Computed values

PET-OMAD-S (machine-learned potential) gives tetragonal hafnium zirconium oxide (HfZr3O8) [I-42m, tetragonal] a cell volume of 264.7 Å³, a number of atoms in the cell of 24 and a volume per atom of 11.03 Å³.